Calculated properties

Calculations on LuNO5H2 (P21, monoclinic) with r²SCAN+rVV10 shifted to the HSE06 gap yield a long-wavelength limit of the optical refractive index n∞ of 1.77, a high-frequency dielectric constant of 3.12, a refractive index n (λ = 589 nm) of 1.79, a birefringence Δn at long wavelengths of 0.152, an optical anisotropy Δn (589 nm) of 0.162 and an Abbe number (νd) of 48.
Calculations on hexagonal yttrium(III) hydroxide (P63/m, hexagonal) with r²SCAN yield a static dielectric constant κ of 19.2.
Calculations on Tl2CrBr4 (I4/mmm) with r²SCAN+U+rVV10 yield a volume per atom of 31.4 Å³/atom.
With rMS-RPBEl, we obtain for Bi2InAu2 (P21/m, monoclinic) (remark: doubtful: it includes the strain energy of another functional's geometry) an E_f of -0.07 eV atom⁻¹.
Calculations on the Ru4Nd3CaO12 (12-1) surface (Pm, monoclinic) with r²SCAN yield a surface energy γ of 1.49 J/m^2.
Calculations on the PdCrP (10-10) surface (P-62m, hexagonal) (21.9 Å thick) with HSE06 yield a density of electronic states g(E) within roughly 0.2 eV on either side of the Fermi level of 0.172 states/eV per atom, a spin polarisation near the Fermi level of 7.10 % and a largest on-site spin moment of 3.579 μB.
Calculations on TaSi2(0001) on YB12(111) with r²SCAN+rVV10 yield a shortest nearest-neighbour distance across the interface of 2.07 Å.
With HSE06+D3, we obtain for Bi2STeCl2 (P3m1) (-1% uniaxial strain along [0001]) a softest optical mode frequency at q = 0 (negative if unstable) of 16.12 cm^-1.